First-principles data

BaSrF2Cl2 in Imma was studied in DFT (PBE), where its unit cell volume equals 534.8 Å³, its number of atoms in the cell equals 24 and its volume per atom equals 22.29 Å³.

Within DFT (PBEsol), TeMoO6 in P4/mmm is found to have a unit cell volume (8 atoms) of 108.7 Å³ and a volume per atom of 13.59 Å³.

Tl2AuCl4 in P4/mmm, no. 123 was studied in r2SCAN+rVV10, where its unit cell volume equals 210.8 Å³ and its number of formula units Z equals 1.

Within r2SCAN+rVV10+SOC, CaIr2In7 in I4/mmm, no. 139 is found to have a volume of the unit cell of 448.6 Å³ and a number of formula units Z of 2.

Within r2SCAN+rVV10, PbPa2Se6 in P-31m, no. 162 is found to have a cell volume V (Z = 1) of 280.3 Å³.

Rb2GdYS4 in P-3m1, no. 164 was studied in r2SCAN+rVV10, where its cell volume V equals 217.8 Å³, its number of formula units Z equals 1 and its volume per atom equals 27.23 Å³.

Within DFT (r2SCAN), Ca2NiN2 in I4/mmm, no. 139 is found to have a cell volume V of 152.8 Å³, a number of atoms in the cell of 10 and a volume per atom of 15.28 Å³.

MgZnO2 in C2/m was studied in rigid-ion Morse (force field), where its volume of the unit cell (16 atoms) equals 148.6 Å³.

silver chloride (AgCl) in P63/mmc, no. 194 was studied in WC, where its unit cell volume (Z = 2) equals 78.67 Å³ and its volume per atom equals 19.67 Å³.

YHSe in P-6m2, no. 187 was studied in r2SCAN+rVV10, where its volume of the unit cell (Z = 1) equals 49.47 Å³.

Within DFT (r2SCAN), DyMg2In3 in Cmmm, no. 65 is found to have a volume of the unit cell of 280.9 Å³, a number of atoms in the cell of 12 and a volume per atom of 23.41 Å³.

indium vanadate (InVO4) in Cmcm, no. 63 was studied in hybrid DFT (HSE06), where its unit-cell volume (Z = 4) equals 326.9 Å³.

Al2AsSbO8 in Cmmm was studied in MACE-MPA-0 (machine-learned potential), where its unit cell volume equals 238.3 Å³ and its number of formula units Z equals 2.

cuprous aluminum tetrachloride (CuAlCl4) in P2/m, no. 10 was studied in PBE+D4, where its volume of the unit cell (6 atoms) equals 124.6 Å³.

Within DFT (r2SCAN), HfSi5N8 in Pm, no. 6 is found to have a cell volume (14 atoms) of 159.2 Å³.

rhombohedral Th2Co17 was studied in CHGNet 0.3.0 (machine-learned potential), where its unit cell volume (hexagonal axes, Z = 3) equals 732.9 Å³ and its volume per atom equals 12.86 Å³.

BeZnTe2 in Cm, no. 8 was studied in DFT (PBEsol), where its volume of the unit cell (Z = 2) equals 200.0 Å³.

Within r2SCAN+rVV10, Zn2AsI in Pna21, no. 33 is found to have a unit cell volume (Z = 4) of 429.3 Å³.

Within vdW-DF-cx, zinc germanium nitride (ZnGeN2) in P21/c, no. 14 is found to have a unit-cell volume (Z = 4) of 195.5 Å³ and a volume per atom of 12.22 Å³.

Zr2WAl2 in P4/mbm, no. 127 was studied in r2SCAN+SOC, where its cell volume (Z = 2) equals 185.2 Å³ and its volume per atom equals 18.52 Å³.

Within vdW-DF-cx, SiSe in C2/m is found to have a unit cell volume (Z = 16) of 804.5 Å³.

LuAgOS in I-4m2, no. 119 was studied in PET-MAD-S 1.6 (machine-learned potential), where its unit-cell volume (16 atoms) equals 273.0 Å³.

Within optB88-vdW, C54 titanium disilicide is found to have a unit cell volume (Z = 8) of 348.4 Å³.

Li2Al2GeO6 in C2/m, no. 12 was studied in SevenNet-l3i5 (machine-learned potential), where its conventional cell volume equals 206.7 Å³ and its number of formula units Z equals 2.

BaSrAuSb in F-43m, no. 216 was studied in MACE-MPA-0 (machine-learned potential), where its volume of the conventional unit cell (Z = 4) equals 544.7 Å³.

Within EAM (force field), AgNiCu2 in Cm is found to have a unit cell volume (8 atoms) of 106.8 Å³ and a volume per atom of 13.34 Å³.

URuB4 in Pbam, no. 55 was studied in DFT (r2SCAN), where its unit-cell volume (24 atoms) equals 245.0 Å³.

Within DFT (r2SCAN), LaRh in Cmcm is found to have a cell volume V of 189.0 Å³ and a number of atoms in the cell of 8.

Ca3TaN3 in Cmcm was studied in DFT (PBEsol), where its unit cell volume (Z = 4) equals 467.5 Å³ and its volume per atom equals 16.70 Å³.

ScBN2 in C2/m, no. 12 was studied in rev-vdW-DF2, where its unit cell volume equals 147.1 Å³ and its number of formula units Z equals 4.

Within PET-OMat-S (machine-learned potential), InAlNSb in P3m1, no. 156 is found to have a unit cell volume (4 atoms) of 88.89 Å³.

arsenic (As) in P21/c, no. 14 was studied in r2SCAN+D3(BJ), where its unit cell volume (4 atoms) equals 93.52 Å³ and its volume per atom equals 23.38 Å³.